DFT results

[r²SCAN+rVV10] TeBrO3F5 (space group P2_1/c): mean Bader charge on tellurium atoms = 3.78 e, mean Bader charge on bromine atoms = 2.11 e, mean Bader charge on oxygen atoms = -0.87 e, mean Bader charge on fluorine atoms = -0.65 e
[r²SCAN with HSE06 band edges] strontianite (SrCO3) (space group Pnma), chlorine dopant on an oxygen site, Wyck. 4c, x/a = 0.1, y/b = 0.25, z/c = 0.59: zero-phonon line (ZPL) for hole capture at q = 0 = 3.26 eV, E_rel (h⁺ capture at q = 0) = 2.52 eV, mean energy of the phonons coupled to hole capture by a centre of charge 0 = 69 meV, lower limit of the Huang-Rhys parameter for hole capture at q = 0 = 36.5, classical barrier for nonradiative hole capture in charge state 0 = 0.05 eV
[r²SCAN] Co3Cu (space group R-3m): 11 component of the elastic stiffness tensor in Voigt notation = 372 GPa, 12 component of the elastic stiffness tensor in Voigt notation = 143 GPa, 13 component of the elastic stiffness tensor in Voigt notation = 99.9 GPa, 33 component of the elastic stiffness tensor in Voigt notation = 372 GPa, 44 component of the elastic stiffness tensor in Voigt notation = 68.9 GPa, 14 component of the elastic stiffness tensor in Voigt notation = 38.5 GPa
[r²SCAN with HSE06 band edges] Ruddlesden-Popper Ba2SnO4, antisite barium on the tin sublattice: number of unpaired electrons in the -1 charge state = 1, number of unpaired electrons in the -2 charge state = 0.00